Computed values

Ag$_2$Te$_3$Se$_4$ (C2/c, No. 15) by r2SCAN+rVV10 => mean Bader basin volume (Ag) 21.4 Å³, mean Bader basin volume (Te) 30.9 Å³, mean Bader basin volume (Se) 28.5 Å³